MgHg2Be2Te5 [Imm2, No. 44] / SevenNet-0+D3(BJ) (machine-learned potential) / cell volume per atom 28.7 Å^3/atom
YInV2O8 [I-4, No. 82] / DFT (PBEsol) / cell volume per atom 11.3 Å^3/atom
CsRbNa2Ti2O6 [Amm2, No. 38] / DFT (r2SCAN) / cell volume per atom 15.3 Å^3/atom
CeCuAl3 [Fmm2, No. 42] / MS-PBEl / cell volume per atom 18.8 Å^3/atom